Simulation summary

1. Cs2SbTl (P21/m): PBEsol bulk modulus 12 GPa
2. Cs2InO12Pu3 (C2/m): r2SCAN+U Vzz(Cs) 0.43 ×10²¹ V/m², EFG asymmetry parameter η at the Cs site 0.76, absolute value of the nuclear quadrupole coupling constant of cesium 0.036 MHz, position of the highest-frequency peak in the cesium NQR spectrum 0.007 MHz, Vzz(In) 6.04 ×10²¹ V/m², EFG asymmetry parameter η at the In site 0.23